Calculations on RbSrSb (space group P4/nmm) with DFT-r2SCAN yield a cell volume V (Z = 2) of 276.4 Å³.
Calculations on In3N2P (space group I-4m2) with r2SCAN+D3(BJ) yield a unit-cell volume (12 atoms) of 220.1 Å³.
Calculations on Cu2ZnIn2Se2S3 (space group Cm) with MACE-MPA-0 (machine-learned potential) yield a unit cell volume of 458.4 Å³, a number of atoms in the cell of 20 and a volume per atom of 22.92 Å³.
With revTPSS, we obtain for δ-TiH2 (space group Fm-3m) a conventional cell volume (12 atoms) of 85.44 Å³.
Calculations on TaNi2 (space group Cmmm) with DFT-r2SCAN yield a unit-cell volume of 154.0 Å³ and a number of atoms in the cell of 12.
Calculations on Cr6AlSi (space group P4/mmm) with DFT-PBEsol (remark: doubtful) yield a unit cell volume of 94.48 Å³ and a number of atoms in the cell of 8.
Calculations on KAg11V4O16 (space group Pbca) with SCAN yield a unit cell volume (128 atoms) of 1819 Å³.
Calculations on Au2CuSn3 (space group P63/mmc) with DFT-r2SCAN yield a unit cell volume of 257.7 Å³, a number of atoms in the cell of 12 and a volume per atom of 21.47 Å³.
Calculations on GdLu3S6 (space group P21/m) with DFT-PBE yield a unit cell volume (20 atoms) of 448.6 Å³.
Calculations on ZnGa2O4 spinel with DFT-r2SCAN yield a volume of the unit cell of 581.8 Å³ and a number of atoms in the cell of 56.
With DFT-r2SCAN, we obtain for Ba8Be24O31 (space group P-6) a unit-cell volume (63 atoms) of 693.6 Å³.
With MACE-MPA-0 (machine-learned potential), we obtain for CrSi2 (space group P4/mmm) (remark: not the ground state) a unit cell volume (3 atoms) of 40.95 Å³.
Calculations on Mg2Rh5B3 (space group P4/mbm) with DFT-r2SCAN yield a volume of the unit cell (20 atoms) of 233.0 Å³.
With DFT-r2SCAN, we obtain for CsBa2PdH5 (space group I4/mcm) a unit cell volume (36 atoms) of 705.6 Å³.
Calculations on HfMn3CuZn (space group R3m) with DFT-HSE06 yield a unit-cell volume (hexagonal axes, 18 atoms) of 234.4 Å³ and a volume per atom of 13.02 Å³.
With PET-OMat-S (machine-learned potential), we obtain for Mn2HgSi (space group P4/mmm) a cell volume of 56.92 Å³ and a number of formula units Z of 1.
With PET-OMat-S (machine-learned potential), we obtain for RuCoIr6 (space group P4/mmm) a unit cell volume (8 atoms) of 111.9 Å³.
With r2SCAN+rVV10, we obtain for RbAg6Te2 (space group P4/mmm) a unit cell volume of 218.4 Å³ and a number of formula units Z of 1.
Calculations on CrAsS2 (space group C2/m) with HSE12s yield a conventional cell volume (Z = 2) of 153.7 Å³ and a volume per atom of 19.22 Å³.
With Stillinger-Weber (force field), we obtain for CdHgS2 (space group R3m) a cell volume V (hexagonal axes) of 599.6 Å³ and a number of formula units Z of 6.
Calculations on Ba2Ti2Ta3O9 (space group P4/mmm) with DFT-r2SCAN yield a unit-cell volume of 206.7 Å³ and a number of atoms in the cell of 16.
Calculations on BaVF6 (space group R-3m) with DFT-r2SCAN yield a volume of the unit cell (hexagonal axes, Z = 3) of 337.2 Å³ and a volume per atom of 14.05 Å³.
Calculations on BaZnGe (space group Cmcm) with DFT-PBEsol yield a cell volume (Z = 4) of 319.6 Å³.
With PET-OMat-S (machine-learned potential), we obtain for Au2CdSiTe4 (space group I-4) a unit cell volume (16 atoms) of 509.3 Å³.
Calculations on GaAl3N4 (space group P-4m2) with OFR2 yield a unit cell volume (8 atoms) of 85.72 Å³.
Calculations on ordered Ga0.625In0.375N (space group P3m1) with DFT-PBEsol yield a unit cell volume of 205.9 Å³ and a number of atoms in the cell of 16.
With DFT-PBEsol, we obtain for SrPb2Te2Se (space group C2/m) a unit cell volume (24 atoms) of 781.3 Å³.
Calculations on LaFCl2 (space group R3m) with rVV10 yield a unit cell volume (hexagonal axes) of 287.1 Å³, a number of formula units Z of 3 and a volume per atom of 23.93 Å³.
With DFT-PBEsol, we obtain for MoGe2 (space group Pnma) a volume of the unit cell (Z = 4) of 185.7 Å³ and a volume per atom of 15.47 Å³.
With MACE-MPA-0 (machine-learned potential), we obtain for Mn2Pt3Ni2 (space group Cm) a unit cell volume (Z = 2) of 196.8 Å³.
Calculations on CdFeF4 (space group P2/c) with r2SCAN+U yield a unit cell volume (12 atoms) of 150.4 Å³ and a volume per atom of 12.53 Å³.
Calculations on B2PSb (space group R3m) with PET-OMAD-S (machine-learned potential) yield a cell volume (hexagonal axes) of 174.8 Å³ and a number of formula units Z of 3.